Calculated properties

compound & symmetry & method & result \\
\hline
Hf2Ti2Al3 & P6/mmm & DFT (r2SCAN) & bulk modulus K 123 GPa \\
Ca2YInO & P4/mmm & DFT (r2SCAN) & bare plasma frequency ω_pl 0.89 eV; √⟨v_F²⟩ 3.04 ×10⁵ m/s; ρ·λ 213 ×10⁻¹⁶ Ω m²; smallest principal plasma frequency 0.54 eV; maximum Drude plasma frequency 1.02 eV; product of resistivity and electron mean free path along the most favourable axis 165 ×10⁻¹⁶ Ω m² \\